Simulation summary

hexagonal Y₁₀Ge₃Sb₃ in No. 189 was studied in r2SCAN, where its unscreened plasma frequency equals 2.17 eV, its RMS Fermi velocity equals 2.80 ×10⁵ m/s, its figure of merit ρ0λ equals 31.0 ×10⁻¹⁶ Ω m², its ωp,min equals 2.08 eV, its Drude plasma energy (maximum over directions) equals 2.34 eV and its resistivity scaling figure of merit ρλ for the best axis equals 27.8 ×10⁻¹⁶ Ω m².